Calculated properties

TiFeGa2 (P4/mmm)
functional: r²SCAN
volume of the unit cell (4 atoms): 57.36 Å³

MgHgAsBr (P3m1)
functional: GGA-PBE
volume of the unit cell: 127.2 Å³
number of atoms in the cell: 4

K2NaSbS2Se2 (Fmm2)
functional: GGA-PBEsol
volume of the unit cell: 884.7 Å³
number of atoms in the cell: 32

SnTcSb10As12Te36 (Pm)
functional: r2SCAN+rVV10
volume of the unit cell: 1859 Å³
number of formula units Z: 1

hexagonal HfB2
functional: SevenNet-0 (machine-learned potential)
volume of the unit cell (3 atoms): 29.89 Å³

wurtzite ZnO (P6_3mc)
functional: PET-OMAD-S (machine-learned potential)
volume of the unit cell: 47.24 Å³
number of atoms in the cell: 4

MgGa2Te4 (Fmm2)
functional: GGA-PBEsol
volume of the unit cell (28 atoms): 872.3 Å³

Pb5SiC2 (R3m)
functional: HSE
volume of the unit cell (hexagonal axes): 600.0 Å³
number of atoms in the cell: 24
volume per atom: 25.00 Å³

Ni5PdB6 (Cm)
functional: PET-OMat-S (machine-learned potential)
volume of the unit cell: 222.9 Å³
number of atoms in the cell: 24

GaAlNP (P3m1)
functional: LDA
volume of the unit cell: 59.11 Å³
number of formula units Z: 1

MnB2S4O16 (P2_1/c)
functional: r2SCAN+U
volume of the unit cell (Z = 2): 563.5 Å³

Sn2GePb (Pm)
functional: GGA-PBEsol
volume of the unit cell (Z = 4): 532.8 Å³

TiNb3W2Al2 (I4mm)
functional: r²SCAN
volume of the unit cell: 266.8 Å³
number of atoms in the cell: 16
volume per atom: 16.67 Å³

AgMn2SbTe4 (I-42m)
functional: r²SCAN
remark: not the ground state
volume of the unit cell (Z = 2): 549.9 Å³

CaPtCuGa2 (I-4m2)
functional: r²SCAN
volume of the unit cell (Z = 2): 182.0 Å³

CuAl2-type Zr2Ni
functional: r²SCAN
volume of the unit cell (12 atoms): 219.7 Å³

Ca4BiTeSBr (I-4m2)
functional: BEEF-vdW
volume of the unit cell (Z = 2): 495.5 Å³

CaAu4Sb (F-43m)
functional: PET-OMat-S (machine-learned potential)
volume of the unit cell (Z = 4): 513.5 Å³

BeUO4 (I41/amd)
functional: r²SCAN
volume of the unit cell: 261.8 Å³
number of formula units Z: 4

Hf3SiO8 (P-43m)
functional: LDA
volume of the unit cell: 120.8 Å³
number of atoms in the cell: 12

Na2CoGe2O6 (Fdd2)
functional: PBE+U
volume of the unit cell (88 atoms): 1278 Å³

TiCu3 (P6_3/mmc)
functional: r2SCAN+SOC
volume of the unit cell (Z = 2): 102.3 Å³

Zn8SeS6O (F-43m)
functional: LDA
volume of the unit cell: 1157 Å³
number of formula units Z: 4

Y2ScGaAlN5 (Cm)
functional: PET-MAD-S 1.6 (machine-learned potential)
volume of the unit cell (20 atoms): 237.4 Å³